compound, space group, method, photon energy for an interband contribution of 1 to the imaginary permittivity (light polarized along the best-conducting direction or polarization-averaged) [eV]
CdSn2As2, "R-3m, No. 166", "r²SCAN+rVV10, for the best-conducting or the mean polarisation", 0.52